DFT results

At the PBEsol level, Ag3P11 in Cm shows a min. optical phonon freq. at Γ (imag. as negative) of 55.57 1/cm. According to r²SCAN, monoclinic K6H4IBr in C2/m has a min. optical phonon freq. at Γ (imag. as negative) of 44.35 1/cm, a relative permittivity ε_r (electronic contribution, averaged over directions) of 2.634 and a n_avg (long-wavelength limit, mean over directions) of 1.623. At the PBEsol level, tetragonal CaSr2BN3 in P4/mmm (remark: doubtful: two programs disagree under PBEsol) shows a min. optical phonon freq. at Γ (imag. as negative) of 30.54 1/cm. At the PBEsol level, HfZr4 in Immm (+2% biaxial strain in the (010) plane, other dimensions held) shows a min. optical phonon freq. at Γ (imag. as negative) of 70.67 1/cm. At the rVV10 level, trigonal Mo2WS5Te in P3m1 ((0001) in-plane biaxial strain of +1%, no out-of-plane cell relaxation) shows a min. optical phonon freq. at Γ (imag. as negative) of 20.64 1/cm. According to r²SCAN, tetragonal TlZnCsCl4 in I4mm has a min. optical phonon freq. at Γ (imag. as negative) of 21.45 1/cm. According to r²SCAN, Ga4AlN5 in I-4 has a min. optical phonon freq. at Γ (imag. as negative) of 198.3 1/cm. At the HSE12 level, tetragonal NiCuY2 in P4/mmm shows a min. optical phonon freq. at Γ (imag. as negative) of 79.54 1/cm. According to r²SCAN, cubic Ni2Mn in Fd-3m (remark: not the ground state) has a min. optical phonon freq. at Γ (imag. as negative) of 94.98 1/cm. According to PBEsol, orthorhombic ZnY in Cmcm has a min. optical phonon freq. at Γ (imag. as negative) of 104.6 1/cm. At the PET-OMat-S (machine-learned potential) level, hexagonal BaAs in P-62m shows a min. optical phonon freq. at Γ (imag. as negative) of 62.89 1/cm, an average lattice thermal conductivity at 300 K of 1.512 W/(m·K), a κ_lat ⊥ c at 300 K of 1.522 W/(m·K), a c-axis κ_lat at 300 K of 1.492 W/(m·K) and an average κ_L at 300 K (isotopically pure) of 1.514 W/(m·K). According to MACE-MPA-0+D3(BJ) (machine-learned potential), tetragonal BiYO2I2 in P4mm (+3% (001) biaxial strain) has a min. optical phonon freq. at Γ (imag. as negative) of 26.94 1/cm.